DFT results

ScPd2Ag in P4/mmm, tetragonal
functional: r2SCAN
lightness in the CIE L*a*b* color space: 82
CIE 1976 a* coordinate: -1
b* value: -1
chroma C*: 2

CH3N3O2Se in P-1, triclinic, under 2 GPa pressure
functional: PET-OMat-S+D3(BJ) (machine-learned potential)
frequency of the lowest Γ-point optical mode (negative values denote imaginary frequencies): 60.99 cm^-1

KN3 in R-3m, rhombohedral
functional: PBEsol+D3(BJ)
enthalpy of formation: -0.29 eV per atom
experiment: KN3 (I4/mcm): formation enthalpy = -0.33 kcal/mol, or -0.00358 eV/atom

Cd2SnPbPAs3 in P1, triclinic
functional: SCAN+rVV10
atomic volume: 27.9 Å³/atom